Simulation summary

Compound & Space group & Theory & 4d-projected electron count per Zr site in the occupied bands & Occupied Zr 4d band centre relative to E$_{F}$ [eV] & 3d-projected electron count per Cu site in the occupied bands & Occupied Cu 3d band centre relative to E$_{F}$ [eV] & 5d-projected electron count per Au site in the occupied bands & Occupied Au 5d band centre relative to E$_{F}$ [eV] \\
\hline
hexagonal ZrCuAu & P$\bar{6}$m2 & r²SCAN & 3.3 & -2.13 & 9.7 & -2.84 & 9.6 & -5.23 \\